DFT results

scandium oxybromide (#59)
functional: r2SCAN+rVV10
magnetic moment: 0.00 μB per formula unit

PdPt4S5 (P42/m)
functional: r²SCAN
total spin moment: 0.00 μB per formula unit

Co3Zr2Ge (#194)
functional: r²SCAN
total magnetic moment: 0.00 μB per formula unit

magnesium acetylide (#136)
functional: r²SCAN
magnetic moment: 0.00 μB per formula unit